Formula & Space group & Theory & Calculated Eg (with SOC) [eV] \\
\hline
Ir4ZnB3 & Pmmm & DFT (r2SCAN) & 0.00 \\